DFT results

Within PET-OMAD-S (machine-learned potential), LuRuZn2 (I4/mmm) is found to have a conventional cell volume (Z = 2) of 126.0 Å³.